DFT results

Crystal; Symmetry; System; Theory; Remark; Result
PtV₄N₃; #194; nonmagnetic calculation; r2SCAN meta-GGA; -; "mass per unit volume 9.20 g cm⁻³; E_coh per atom 5.87 eV atom⁻¹; density of states at the Fermi energy 0.746 per eV per atom"
marcasite-type FeSe2; Pnnm; As on Se's site; r2SCAN with HSE06 band edges; further charges may be stable; "zero-phonon line (ZPL) for electron capture at q = 0 0.95 eV; lattice relaxation energy for electron capture by the 0 charge state 0.23 eV; mean phonon energy ħω for electron capture at q = 0 29 meV; lower-bound estimate of the Huang–Rhys parameter S for electron trapping in charge state 0 8.1; classical barrier for nonradiative electron capture in the 0 charge state 0.55 eV; PL band maximum ħω_max for radiative capture of a CBM electron in charge state 0 0.72 eV"